Formula & Symmetry & Case & Functional & Result \\
\hline
MgCdSSe & Pmm2 & at 1 GPa & GGA-PBEsol & cell volume per atom 24.9 Å3/atom \\
Ba2NiRhGa6 & R-3m & - & r²SCAN & cell volume per atom 21.4 Å3/atom \\
monoclinic Al1 Ca1 Cu1 Mg1 & #12 & - & r²SCAN & density of states at the Fermi level 0.59 per eV per atom \\
cubic Pt1 Rh1 V6 & #200 & - & GGA-PBEsol & density of states N(E) averaged over approximately EF ± 0.4 eV 1.116 states/eV per atom \\